Simulation summary

According to DFT-r2SCAN, rhombohedral FePdPt2 (R3m, No. 160) has a formation energy of -0.2 eV/atom. According to DFT-r2SCAN, triclinic Ba12Ru3WO28 (P-1, No. 2) has a formation energy of -2.2 eV/atom.